{"formula": "TaWS4", "sg": "Cmm2", "xc": "r2SCAN+rVV10", "remark": "elastically unstable", "density [g/cm³]": 7.20}
{"formula": "C8H16N2O3", "sg": "P-1", "xc": "HSE06", "calculated band gap [eV]": 6.15}
{"formula": "Ca2Pt4CuP3", "sg": "#115", "xc": "r²SCAN", "resistivity times mean free path along worst axis [×10⁻¹⁶ Ω m²]": 28.1}
{"formula": "Al2Ti7O15", "sg": "P-1", "xc": "r2SCAN+U", "elastic constant (C44) [GPa]": 65.9, "elastic constant (C55) [GPa]": 89.0, "elastic constant (C66) [GPa]": 108, "elastic constant (C14) [GPa]": -10.5, "elastic constant (C15) [GPa]": -0.3, "elastic constant (C16) [GPa]": 0.6}
{"formula": "CrRuIrGa", "sg": "#216", "xc": "r²SCAN", "magnetic moment [μB per atom]": 0.00}
{"formula": "Y2InGaN4", "sg": "Amm2", "xc": "r²SCAN", "electron effective mass [electron masses]": 0.23}
{"formula": "Ba4MnFeNbSbO12", "sg": "#105", "xc": "r²SCAN", "magnetic moment [μB per atom]": 0.00}
{"formula": "Fm-3m Ca(111) on R-3m KLaTe2(10-14)", "xc": "r2SCAN+rVV10", "shortest distance across [Å]": 3.20, "interface dipole [eV]": 0.0412}